HSE06 hybrid DFT run on CsNb3O8 (C2/m) finished: conventional cell volume (48 atoms) = 783.8 Å³
r2SCAN meta-GGA run on monoclinic AgPd4 (No. 12) finished: conventional cell volume (Z = 2) = 153.5 Å³, volume per atom = 15.35 Å³
PET-OMat-S (machine-learned potential) run on monoclinic niobium diphosphide (No. 12) finished: conventional cell volume (12 atoms) = 196.1 Å³, volume per atom = 16.34 Å³
DFT (PBEsol) run on gallium antimonide-I finished: conventional cell volume = 228.4 Å³, number of formula units Z = 4, volume per atom = 28.55 Å³
HSE06+D3(BJ) run on monoclinic Nb3TaS8 (No. 12) finished: conventional cell volume = 426.2 Å³, number of formula units Z = 2
r2SCAN meta-GGA run on Y3Rh4Sn (R-3m) finished: conventional cell volume (hexagonal axes, Z = 3) = 456.2 Å³
r2SCAN meta-GGA run on tetragonal Bi2LuO4Cl (No. 123) finished: conventional cell volume = 131.8 Å³, number of atoms in the cell = 8
r²SCAN+rVV10 run on rhombohedral CrSrF6 (No. 148) finished: conventional cell volume (hexagonal axes, 24 atoms) = 337.3 Å³
r²SCAN+U+rVV10 run on triclinic CoCu2F8 (No. 2) finished: conventional cell volume (11 atoms) = 128.8 Å³
optPBE-vdW run on NaKMg2BiSb (Aem2) finished: conventional cell volume (Z = 8) = 1492 Å³, volume per atom = 31.09 Å³
PET-OMat-S (machine-learned potential) run on orthorhombic Sn2Cu3Au3 (No. 38) finished: conventional cell volume = 280.1 Å³, number of formula units Z = 2
BLYP run on orthorhombic Sn5Ge4Si (No. 44) finished: conventional cell volume = 636.5 Å³, number of atoms in the cell = 20
r2SCAN meta-GGA run on orthorhombic CdLi4N2 (No. 71) finished: conventional cell volume (14 atoms) = 198.2 Å³
r²SCAN+rVV10 run on perovskite RbMnF3 (Pm-3m) finished: conventional cell volume = 74.75 Å³, number of atoms in the cell = 5
DFT (PBE) run on AlB2-type magnesium diboride finished: conventional cell volume = 28.88 Å³, number of formula units Z = 1
r2SCAN meta-GGA run on tetragonal Ga2Sr3O6 (No. 139) finished: conventional cell volume (Z = 2) = 299.9 Å³